r2SCAN, with independent particles run on ZnMn2S4 (Fd-3m) finished: imaginary refractive index k of the film at 248 nm = 1.40, film n at 248 nm = 2.12
r2SCAN, with independent particles run on Li3ZnF6 (R3) finished: imaginary refractive index k of the film at 248 nm = 0.01, film n at 248 nm = 1.24
r2SCAN, with independent particles run on Ca2RuIrO6 (C2/m) finished: imaginary refractive index k of the film at 248 nm = 0.61, film n at 248 nm = 2.52